Computed values

r²SCAN run on Ag1 Ir1 Pt2 (R-3m, rhombohedral) finished: unit cell volume (hexagonal axes, 12 atoms) = 184.4 Å³
r²SCAN run on Cu1 Gd1 O2 (I41/amd, tetragonal) finished: unit cell volume = 487.7 Å³, number of formula units Z = 8
r²SCAN run on Hf1 Mo1 Sb4 (Cm, monoclinic) finished: unit cell volume (12 atoms) = 277.3 Å³, volume per atom = 23.11 Å³
r2SCAN+U run on Mn1 O8 Sn2 Sr2 (C2/m, monoclinic) finished: unit cell volume = 363.7 Å³, number of formula units Z = 2
r2SCAN+D4 run on (SCl2)(POCl3) (P21/m) finished: unit cell volume = 424.2 Å³, number of formula units Z = 2
DFT-LDA run on Mo1 Te2 (P-6m2, hexagonal) finished: unit cell volume (12 atoms) = 294.2 Å³
r2SCAN+rVV10 run on O1 Rb2 (P42/mnm, tetragonal) finished: unit cell volume (Z = 2) = 176.7 Å³
GGA-PBEsol run on Mo1 N2 Ti1 (P-6m2, hexagonal) finished: unit cell volume (4 atoms) = 38.57 Å³, volume per atom = 9.641 Å³
r2SCAN+rVV10 run on P1 Sb2 Se1 Sr6 (P21/c, monoclinic) finished: unit cell volume = 722.2 Å³, number of atoms in the cell = 20
r²SCAN run on Li1 Se2 Y1 (P-3m1, trigonal) finished: unit cell volume = 93.29 Å³, number of atoms in the cell = 4, volume per atom = 23.32 Å³
GGA-PBE run on cotunnite-type ZrO2 finished: unit cell volume = 123.7 Å³, number of formula units Z = 4
r2SCANh run on Ba4 Nb2 O9 (P63/m, hexagonal) finished: unit cell volume (Z = 2) = 528.6 Å³
SevenNet-0 (machine-learned potential) run on Ac1 Mn1 O6 Te1 (P-31c, trigonal) finished: unit cell volume = 268.1 Å³, number of atoms in the cell = 18
PET-OMat-S (machine-learned potential) run on In1 Sb1 Se2 (R-3m, rhombohedral) finished: unit cell volume (hexagonal axes) = 337.1 Å³, number of atoms in the cell = 12, volume per atom = 28.09 Å³
r²SCAN run on F6 Mg1 Ti1 (P-31c, trigonal) finished: unit cell volume (16 atoms) = 192.3 Å³, volume per atom = 12.02 Å³
HSE run on Sr2ScLaIr (P4/mmm) finished: unit cell volume = 190.4 Å³, number of atoms in the cell = 5, volume per atom = 38.07 Å³
PET-MAD-S 1.6 (machine-learned potential) run on Al12 As8 P3 Sb1 (Cm, monoclinic) finished: unit cell volume = 1094 Å³, number of formula units Z = 2
r²SCAN run on Ag1 Al2 Cu1 Mg2 (C2/m, monoclinic) finished: unit cell volume = 201.5 Å³, number of formula units Z = 2
r²SCAN run on Au1 Ga1 Hf1 O3 (P21/c, monoclinic) finished: unit cell volume = 327.4 Å³, number of atoms in the cell = 24, volume per atom = 13.64 Å³
PET-MAD-S 1.6 (machine-learned potential) run on GaSc2N3 (Imm2) finished: unit cell volume (12 atoms) = 160.8 Å³
SCAN run on Al5P3O3 (Pmm2) finished: unit cell volume = 195.3 Å³, number of atoms in the cell = 11
r2SCAN+rVV10 run on Cl1 Nb1 O4 (Cc, monoclinic) finished: unit cell volume = 353.5 Å³, number of formula units Z = 4
GGA-PBEsol run on S2 Si1 (C2/c, monoclinic) finished: unit cell volume (48 atoms) = 1024 Å³, volume per atom = 21.33 Å³
r2SCAN+U run on Ir1 O5 V2 (Cc, monoclinic) finished: unit cell volume (Z = 4) = 336.3 Å³
r2SCAN+rVV10 run on face-centered cubic Kr finished: unit cell volume (4 atoms) = 173.5 Å³
PET-OMAD-S (machine-learned potential) run on Hf1 O4 Sn1 (Pmn21, orthorhombic) finished: unit cell volume (Z = 2) = 147.3 Å³
GGA-PBEsol run on IrCu2NiAl4 (Pmm2) finished: unit cell volume (Z = 1) = 102.3 Å³
GGA-PBEsol run on As2 Ba1 Co1 Pt1 (I-4m2, tetragonal) (remark: not the ground state) finished: unit cell volume (Z = 2) = 205.5 Å³
r²SCAN run on rock salt AlN finished: unit cell volume (Z = 4) = 65.83 Å³
r2SCAN+D3(BJ)-ATM run on Al4 Hf1 O10 Ti1 (Amm2, orthorhombic) finished: unit cell volume = 336.9 Å³, number of formula units Z = 2
r²SCAN run on F8 La1 Li5 (I-4m2, tetragonal) finished: unit cell volume = 307.8 Å³, number of atoms in the cell = 28
r²SCAN run on Ge1 Mg1 Yb1 (Pnma, orthorhombic) finished: unit cell volume = 267.5 Å³, number of formula units Z = 4